DFT results

the Fe-Pd-Ag compound FePd<sub>6</sub>Ag<sub>3</sub> (P2<sub>1</sub>/m, monoclinic) was studied in DFT (r2SCAN), where its nearest neighbours (Fe–Pd) equals 2.60 Å, its nearest neighbours (Pd–Pd) equals 2.68 Å and its nearest neighbours (Pd–Ag) equals 2.77 Å. Within r2SCAN+U, MnGe(BO<sub>3</sub>)<sub>2</sub> (R-3, rhombohedral) (temperature: 300) (remark: without scattering by spins) is found to have a lattice thermal conductivity in its best direction at 300 K by the Boltzmann equation in r2SCAN+U of 14.84 W/(m K), a mean lattice thermal conductivity with one isotope of each element at 300 K by the Boltzmann equation in r2SCAN+U of 13.18 W/(m K), a lattice thermal conductivity along a at 300 K by the Boltzmann equation in r2SCAN+U of 14.84 W/(m K), a lattice thermal conductivity along b at 300 K by the Boltzmann equation in r2SCAN+U of 14.84 W/(m K) and a lattice thermal conductivity along c at 300 K by the Boltzmann equation in r2SCAN+U of 9.23 W/(m K). Ra<sub>3</sub>Sc<sub>2</sub>O<sub>5</sub>F<sub>2</sub> (I4/mmm, tetragonal) was studied in DFT (r2SCAN), where its distance to the next valence band equals 0.00 eV. Within WC, the Y-Pd-Cu-In compound YPd<sub>4</sub>Cu<sub>2</sub>In (R-3m, rhombohedral) (remark: doubtful) is found to have a density of states within about 0.2 eV of the Fermi level of 0.455 states/eV per atom. Within DFT (r2SCAN), ScRhAl (Pnma) (remark: metallic, and in good metals electrons carry most of the heat) is found to have a bulk over shear modulus of 3.35, a longitudinal sound speed of 5.63 km/s, a transverse sound speed of 2.60 km/s, a mean sound speed of 2.93 km/s, a Debye temperature of 340 K and a minimum lattice thermal conductivity of 0.91 W/(m K). Within DFT (r2SCAN), silver chromium hafnium sulfide (AgCrHfS<sub>4</sub>) (Imma, orthorhombic) is found to have a Neel temperature of 70 K, a mean field temperature of 121 K, a Curie Weiss temperature of 51 K, a magnon bandwidth of 39 meV, a fastest magnon speed of 5.4 km/s and a slowest magnon speed of 3.4 km/s. Within r2SCAN+rVV10, rubidium tin arsenide (RbSnAs) (P6<sub>3</sub>mc, hexagonal) is found to have a distance to the next valence band of 0.76 eV. Within DFT (r2SCAN), the Sc-Ni-Ga compound ScNiGa<sub>2</sub> (Cmcm, orthorhombic) is found to have an interband ε2 (0.5 eV) of 39, an interband ε2 (0.75 eV) of 26, an interband ε2 (1 eV) of 19, an interband ε2 (1.25 eV) of 23, an interband ε2 (1.5 eV) of 29 and an interband ε2 (2 eV) of 19. lithium platinum bromide (Li<sub>2</sub>PtBr<sub>6</sub>) (P-31m, trigonal) was studied in r2SCAN+rVV10, where its electron effective mass equals 2.60 m_e. the Sr-Pd-Ga compound Sr<sub>2</sub>Pd<sub>5</sub>Ga<sub>3</sub> (Ibam, orthorhombic) was studied in DFT (r2SCAN), where its unscreened plasma energy of free electrons equals 3.30 eV, its least unscreened plasma energy over polarisations equals 2.61 eV, its lowest plasmon equals 11.13 eV, its plasmonic quality −ε1/ε2 at 633 nm equals 0.77, its sunlight absorbed by an opaque piece equals 34 % and its daylight through a 10 nm film equals 37 %. Within hybrid DFT (HSE06), chalcopyrite copper indium sulfide (I-42d, tetragonal) is found to have a lattice constant a of 5.551 Å, a lattice constant c of 11.19 Å, a density of 4.674 g/cm³ and a mean distance to the nearest neighbour of 2.378 Å. Measurements on it find a = 5.514 Å (chalcopyrite) and a density of 4.75 g/cm³ (chalcopyrite). the Ca-Pd-Au compound CaPd<sub>6</sub>Au<sub>2</sub> (P4<sub>2</sub>/mnm, tetragonal) was studied in DFT (r2SCAN), where its permittivity at 633 nm (ε1) equals -5.5 and its permittivity at 633 nm (ε2) equals 17. Within r2SCAN+U, titanium tantalum vanadium oxide (TiTaVO<sub>6</sub>) (P4<sub>2</sub>nm, tetragonal) is found to have an energy above hull of 4 meV/atom, a density of 6.38 g/cm³ and a formation energy with spin-orbit coupling of -3.068 eV/atom. potassium iron nitride (KFe<sub>4</sub>N<sub>4</sub>) (Cmmm, orthorhombic) was studied in DFT (r2SCAN), where its volume equals 16 Å³/atom. ordered Sn<sub>0.5</sub>Ge<sub>0.5</sub>S (P2<sub>1</sub>/m, monoclinic) was studied in r2SCAN+rVV10, where its field gradient Vzz (Sn) equals -14.7 ×10²¹ V/m², its field gradient's asymmetry (Sn) equals 0.17, its field gradient Vzz (Ge) equals -8.15 ×10²¹ V/m², its field gradient's asymmetry (Ge) equals 0.39, its quadrupole coupling size (Ge) equals 38.6 MHz and its highest NQR line (Ge) equals 6.35 MHz. MgF<sub>2</sub>(110) on top of cubic HfO<sub>2</sub>(110), lattice match 3 was studied in r2SCAN+rVV10 with HSE06 band edges, where its valence offset (film less substrate) equals -2.27 eV and its conduction offset (film less substrate) equals 1.93 eV. the Sr-Ir-Zn compound SrIrZn<sub>2</sub> (Cmcm, orthorhombic) was studied in DFT (r2SCAN), where its states at Fermi level with spin-orbit coupling equals 0.58 per eV per atom. Sr7CaPd2O12 (R32) was studied in DFT (r2SCAN), where its powder d equals 0.39 pm/V, its largest d with pump and harmonic polarised alike equals 0.57 pm/V and its Miller ratio equals 0.009 pm/V. Within DFT (r2SCAN), the Rb-Au-Tl compound RbAu<sub>3</sub>Tl<sub>4</sub> (P4/mmm, tetragonal) is found to have a field gradient Vzz (Rb) of 3.05 ×10²¹ V/m², a field gradient's asymmetry (Rb) of 0.00, a quadrupole coupling size (Rb) of 9.84 MHz, a highest NQR line (Rb) of 4.92 MHz, a field gradient Vzz (Tl) of -5.02 ×10²¹ V/m² and a field gradient's asymmetry (Tl) of 0.83. La(SeO<sub>3</sub>)<sub>2</sub> (P2<sub>1</sub>/c, monoclinic) was studied in DFT (r2SCAN), where its field gradient Vzz (La) equals 9.99 ×10²¹ V/m², its field gradient's asymmetry (La) equals 0.85, its quadrupole coupling size (La) equals 49.8 MHz and its highest NQR line (La) equals 9.84 MHz. gallium selenide (GaSe) (P-6m2, hexagonal) was studied in r2SCAN + spin-orbit coupling, where its undoped Seebeck coefficient (a, 900 K) equals -662 μV/K and its undoped Seebeck coefficient (c, 900 K) equals 458 μV/K. Within DFT (PBEsol), Hf2TiMoN4 (P2/m) is found to have an elastic Debye temperature of 601.2 K. lanthanum silver palladium oxide (La<sub>2</sub>AgPdO<sub>6</sub>) (P-1, triclinic) was studied in DFT (r2SCAN), where its volume equals 13 Å³/atom. the Sr-Pt-Al compound SrPt<sub>2</sub>Al (Pnma, orthorhombic) was studied in DFT (r2SCAN), where its plasma frequency equals 3.46 eV, its rms Fermi velocity equals 5.66 ×10⁵ m/s, its resistivity times mean free path equals 24.3 ×10⁻¹⁶ Ω m², its lowest plasma frequency equals 2.97 eV, its highest plasma frequency equals 4.11 eV and its resistivity times mean free path along best axis equals 18.0 ×10⁻¹⁶ Ω m². sodium manganese iridium sulfide (Na<sub>2</sub>MnIr<sub>2</sub>S<sub>6</sub>) (C2/m, monoclinic) was studied in DFT (r2SCAN), where its cohesive energy with spin-orbit coupling equals 4.09 eV/atom. Within DFT (r2SCAN), gadolinium gold oxide (Gd<sub>3</sub>AuO<sub>6</sub>) (P-1, triclinic) (at 600 K) is found to have a cubic forces at classical thermal displacements percent of harmonic of 22, a four phonon percent of heat carrying phonons scattering of 14 and a tunnelling percent of conductivity of 15. Within DFT (r2SCAN), magnesium cobalt phosphide (Mg<sub>2</sub>Co<sub>3</sub>P) (R-3m, rhombohedral) is found to have a field gradient Vzz (Mg) of -1.37 ×10²¹ V/m², a field gradient's asymmetry (Mg) of 0.00, a quadrupole coupling size (Mg) of 6.58 MHz, a highest NQR line (Mg) of 1.97 MHz, a field gradient Vzz (Co) of -3.42 ×10²¹ V/m² and a field gradient's asymmetry (Co) of 0.24. Within DFT (r2SCAN), the Ba-Zn-Ga compound Ba<sub>3</sub>Zn<sub>2</sub>Ga<sub>2</sub> (C2/m, monoclinic) is found to have an absorption of a small sphere in water (400 to 700 nm) of 26 μm²/μm³ and an absorption of a small sphere in water (700 to 1350 nm) of 6.1 μm²/μm³. Within PET-MAD-S 1.6 (machine-learned potential), the (0001) surface plane of Mg-Pt-Sn compound Mg<sub>2</sub>PtSn (P6<sub>3</sub>/mmc, hexagonal) (12.6 Å film) is found to have a surface energy of 1.1 J/m2. monoclinic UBr2Cl2 (C2/m) was studied in r2SCAN+rVV10, where its energy above hull equals 6 meV/atom, its cohesive energy equals 4.22 eV/atom, its density equals 4.93 g/cm³ and its formation energy with spin-orbit coupling equals -1.902 eV/atom. In experiments on UBr2Cl2 (phase not stated), the formation enthalpy is -907.9 kJ/mol (single crystal, 298.15 K, solution calorimetry). BaLaSe2F (P4/nmm) was studied in PET-MAD-S 1.6+D3(BJ) (machine-learned potential), where its formation energy equals -2.9 eV/atom. Within r2SCAN+U, Rb5LiNiSi2O8 (C2/c) (remark: without LO-TO splitting) is found to have a highest zone-center phonon of 965 cm-1.